Calculated properties

LDA run on NbCoNi3Ag (space group R3m) finished: unit cell volume (hexagonal axes, Z = 3) = 213.5 Å³
r2SCAN run on Nb3Tc (space group P4/mmm) finished: unit cell volume (Z = 1) = 67.44 Å³
PBE run on Cd4SSeTe2 (space group P4/mmm) finished: unit cell volume = 205.4 Å³, number of formula units Z = 1
PBEsol run on InGa5P2As4 (space group P3m1) finished: unit cell volume = 271.8 Å³, number of formula units Z = 1
LAK run on alpha-BeH2 (space group Ibam) finished: unit cell volume = 291.2 Å³, number of atoms in the cell = 36
r2SCAN+rVV10 run on AlB2-type HfB2 (space group P6/mmm) finished: unit cell volume (Z = 1) = 29.49 Å³
r2SCAN run on Sr2BiSnO6 (space group P2_1/c) finished: unit cell volume (20 atoms) = 289.0 Å³, volume per atom = 14.45 Å³
SevenNet-0 (machine-learned potential) run on Sc2FeBiO6 (space group R3) finished: unit cell volume (hexagonal axes) = 380.2 Å³, number of atoms in the cell = 30, volume per atom = 12.67 Å³
PBEsol run on AlW3 (space group Fm-3m) finished: unit cell volume (16 atoms) = 245.9 Å³
PBEsol run on ScZn2SbO6 (space group R3) finished: unit cell volume (hexagonal axes, Z = 3) = 333.4 Å³
r2SCAN run on AgGaSe2 (space group P3m1) finished: unit cell volume = 87.54 Å³, number of atoms in the cell = 4
PET-OMat-S (machine-learned potential) run on β-Ga2Se3 (space group Cc) finished: unit cell volume (20 atoms) = 524.4 Å³
PBEsol run on Ba2ZnO3 (space group C2/c) finished: unit cell volume (Z = 8) = 816.1 Å³
PET-OMat-S (machine-learned potential) run on V2Os (space group P-3m1) finished: unit cell volume (6 atoms) = 81.50 Å³, volume per atom = 13.58 Å³
r2SCAN run on NaCdSb (space group P63/mmc) finished: unit cell volume (6 atoms) = 170.9 Å³, volume per atom = 28.48 Å³
LDA run on SrZnIn2Sn (space group I4mm) finished: unit cell volume (Z = 2) = 249.2 Å³
PBEsol run on MgTe (space group F-43m) finished: unit cell volume (Z = 4) = 267.1 Å³
r2SCAN run on EuTa2WS6 (space group Amm2) finished: unit cell volume (20 atoms) = 418.4 Å³
r2SCAN run on Ta2Mn3Al (space group R-3m) finished: unit cell volume (hexagonal axes, Z = 3) = 259.0 Å³
HSEsol run on ZnGeO3 (space group C2/c) finished: unit cell volume = 437.6 Å³, number of atoms in the cell = 40
PBE run on In (space group Im-3m) finished: unit cell volume = 55.54 Å³, number of atoms in the cell = 2
PBEsol run on TaCo3Al2 (space group P4/mmm) finished: unit cell volume = 72.27 Å³, number of formula units Z = 1
PBE0+SOC run on Pb2CdSnSe4 (space group R3m) finished: unit cell volume (hexagonal axes, Z = 3) = 651.1 Å³, volume per atom = 27.13 Å³
LDA run on ordered Sn0.5Ge0.5Pb3 (space group P3m1) finished: unit cell volume = 276.3 Å³, number of atoms in the cell = 8
PBEsol run on LaW2Ge2C (space group P4/mmm) finished: unit cell volume = 99.78 Å³, number of formula units Z = 1
r2SCAN run on Hf3GeN (space group Cmcm) finished: unit cell volume (20 atoms) = 322.4 Å³, volume per atom = 16.12 Å³
OFR2 run on AlMoIrRh (space group Pmmm) finished: unit cell volume = 57.17 Å³, number of atoms in the cell = 4
EAM (force field) run on B2 NiAl (space group Pm-3m) finished: unit cell volume (2 atoms) = 26.65 Å³
PBEsol run on InH2F (space group P4/mmm) finished: unit cell volume (Z = 1) = 61.01 Å³
mBEEF run on ordered TiIrSi0.5Ge0.5 (space group P-6m2) finished: unit cell volume = 85.90 Å³, number of atoms in the cell = 6
SevenNet-0 (machine-learned potential) run on Ga4AsSb3 (space group R3m) finished: unit cell volume (hexagonal axes) = 681.8 Å³, number of formula units Z = 3
PBE run on NaMnSn2S6 (space group P312) finished: unit cell volume = 241.4 Å³, number of atoms in the cell = 10